Simulation summary

r2SCAN+rVV10 run on sodium indium aluminum telluride Na4In3AlTe8 in Cc finished: D_calc = 4.61 g/cm^3, formation energy with respect to competing phases = 20 meV atom⁻¹, energy of cohesion = 2.99 eV per atom
r2SCAN meta-GGA run on Ti2Cr4C3As3 in C2/c finished: orbital-resolved DOS at EF for Ti 3d (eV⁻¹ per Ti atom) = 0.37, orbital-resolved DOS at EF for Cr 3d (eV⁻¹ per Cr atom) = 0.56, orbital-resolved DOS at EF for C 2p (eV⁻¹ per C atom) = 0.087, orbital-resolved DOS at EF for As 4s (eV⁻¹ per As atom) = 0.011, orbital-resolved DOS at EF for As 4p (eV⁻¹ per As atom) = 0.18
r2SCAN meta-GGA run on cobalt beryllium boride Co2Be9B in R3m finished: modulus of rigidity = 164 GPa, E = 373 GPa
r2SCAN meta-GGA run on strontium ruthenium hydride Sr2RuH6 in Fm-3m finished: Ru–H nearest-neighbor distance = 1.72 Å, Sr–H nearest-neighbor distance = 2.69 Å
r2SCAN+U+rVV10 run on Tl2Fe2Cl7 in Cm finished: bulk modulus B0 = 9 GPa
r2SCAN+D3(BJ) run on ZrAuBr6 in P-1 finished: formation energy from the elements = -1.18 eV per atom
r2SCAN meta-GGA run on ScMg2Zn in I4/mmm finished: bulk modulus B0 = 55 GPa
r2SCAN meta-GGA run on calcium cobalt boride CaCo2B2 in Fddd finished: orbital-resolved DOS at EF for Ca 3d (eV⁻¹ per Ca atom) = 0.11, orbital-resolved DOS at EF for Co 3d (eV⁻¹ per Co atom) = 0.28, orbital-resolved DOS at EF for B 2p (eV⁻¹ per B atom) = 0.12
r2SCAN meta-GGA run on AuGeAs in C2 finished: average ion-clamped dielectric constant = 24.54
r2SCAN meta-GGA run on RhGeS in P2_1 finished: electron effective mass along a direction 14° from [001] = 0.84 m0, mn* at 14° to the bc-plane normal = 3.0 m0, b-axis electron effective mass = 4.3 m0
r2SCAN meta-GGA run on CsCl-type cobalt monosilicide, pair of Co_Si and Si_Co antisite defects, charge: 0 finished: ΔE for site exchange of a nearby atom pair = 2.49 eV
r2SCAN meta-GGA run on calcium platinum copper antimonide Ca2Pt4CuSb3 in P-4m2 finished: D_calc = 10.1 g/cm^3
HSE06 hybrid DFT run on Sc2VAsO8 in Amm2, +1.5% biaxial strain in the (001) plane finished: lattice constant a = 6.745 Å, b-axis length = 5.692 Å, lattice parameter c = 8.281 Å, D_calc = 3.591 g/cm^3, avg. NN distance rNN = 1.748 Å, d_min(O–first shell) = 1.649 Å
r2SCAN meta-GGA run on yttrium scandium germanide YScGe2 in Pmc2_1 finished: absorptive part ε2 of the interband dielectric function averaged from 800 to 2500 nm = 20
PET-OMat-S (machine-learned potential) run on Pt-Ni compound PtNi8 in I4/mmm finished: formation energy from the elements = -0.03 eV per atom
AM05 run on Ni6V6O19Cl2 in P1, dopants on mutually distant sites (remark: doubtful) finished: net μ_spin per cell = 10 μ_B, highest spin magnetic moment among all atomic sites = 1.456 μ_B